Simulation summary

At the DFT-r2SCAN level, MgCdSi2AsP3 (P1) shows a cell volume of 172.7 Å³ and a number of atoms in the cell of 8.
According to PET-OMAD-S+D3(BJ) (machine-learned potential), TiO2 (C2/c) has a cell volume (24 atoms) of 573.6 Å³ and a volume per atom of 23.90 Å³.
According to DFT-PBE, beta-brass (CuZn) has a cell volume of 25.89 Å³ and a number of formula units Z of 1.
According to MACE-MPA-0 (machine-learned potential), GePd7Si6 (P4/mmm) has a cell volume of 204.3 Å³, a number of atoms in the cell of 14 and a volume per atom of 14.59 Å³.